Calculated properties

CdPdPtGe2 [I-4m2, tetragonal]
functional: HSE
cell volume V (10 atoms): 183.5 Å³